formula & symmetry & theory & result \\
\hline
C$_{8}$H$_{8}$ClCuN$_{2}$ & P-1 & r2SCAN+rVV10 & elastic constant (C45) 0.4 GPa; elastic constant (C46) 1.7 GPa; elastic constant (C56) 0.6 GPa \\
Ag4F3 & Amm2 & r²SCAN & elastic constant (C11) 89.9 GPa; elastic constant (C12) 82.5 GPa; elastic constant (C13) 56.8 GPa; elastic constant (C22) 106 GPa; elastic constant (C23) 60.0 GPa; elastic constant (C33) 73.7 GPa \\
Pt$_{4}$Si & P4/nmm & r²SCAN & elastic constant (C11) 322 GPa; elastic constant (C12) 227 GPa; elastic constant (C13) 186 GPa; elastic constant (C33) 339 GPa; elastic constant (C44) 60.8 GPa; elastic constant (C66) 134 GPa \\
CdC2O2N2H6I2 & P-1 & r2SCAN+rVV10 & elastic constant (C11) 30.4 GPa; elastic constant (C12) 10.9 GPa; elastic constant (C13) 8.6 GPa; elastic constant (C22) 20.5 GPa; elastic constant (C23) 15.3 GPa; elastic constant (C33) 39.0 GPa \\
C$_{2}$H$_{6}$N$_{4}$NaO$_{4}$P & C2/c & r2SCAN+rVV10 & elastic constant (C44) 14.3 GPa; elastic constant (C55) 21.6 GPa; elastic constant (C66) 10.6 GPa; elastic constant (C15) -4.2 GPa; elastic constant (C25) -12.4 GPa; elastic constant (C35) 2.1 GPa \\
FeInAlF6 & C2 & r2SCAN+U & elastic constant (C44) 10.1 GPa; elastic constant (C55) 9.6 GPa; elastic constant (C66) 5.5 GPa; elastic constant (C15) -3.7 GPa; elastic constant (C25) 3.8 GPa; elastic constant (C35) 0.2 GPa \\
K$_{2}$BaCu(NO$_{2}$)$_{6}$ & Fmmm & r²SCAN & elastic constant (C11) 69.0 GPa; elastic constant (C12) 19.3 GPa; elastic constant (C13) 11.5 GPa; elastic constant (C22) 67.1 GPa; elastic constant (C23) 11.0 GPa; elastic constant (C33) 56.6 GPa \\
HoAgSe$_{2}$ & P2$_{1}$2$_{1}$2$_{1}$ & r²SCAN & elastic constant (C11) 81.8 GPa; elastic constant (C12) 39.0 GPa; elastic constant (C13) 45.1 GPa; elastic constant (C22) 83.5 GPa; elastic constant (C23) 48.6 GPa; elastic constant (C33) 101 GPa \\
V2RhPt & Cmmm & r²SCAN & elastic constant (C44) 143 GPa; elastic constant (C55) 51.0 GPa; elastic constant (C66) 142 GPa \\
ordered AgTe$_{0.5}$SeS$_{0.5}$ & Cc & r2SCAN+rVV10 and r2SCAN & elastic constant (C44) 14.1 GPa; elastic constant (C55) 9.6 GPa; elastic constant (C66) 13.5 GPa; elastic constant (C15) 5.0 GPa; elastic constant (C25) 12.1 GPa; elastic constant (C35) 13.1 GPa \\
C$_{17}$H$_{12}$BrNO & P-1 & r2SCAN+rVV10 & elastic constant (C44) 3.4 GPa; elastic constant (C55) 8.0 GPa; elastic constant (C66) 9.0 GPa; elastic constant (C14) 0.6 GPa; elastic constant (C15) 1.0 GPa; elastic constant (C16) 0.1 GPa \\
Ba$_{6}$PdP$_{2}$ & C2/m & r2SCAN+rVV10 & elastic constant (C46) 3.4 GPa \\